Calculated properties

r2SCAN gives V$_{2}$Cu$_{6}$S$_{4}$Te$_{3}$Se (Cm) an average bond length from Te to its 4 closest atoms of 2.561 Å and an average bond length from Se to its 4 closest atoms of 2.407 Å.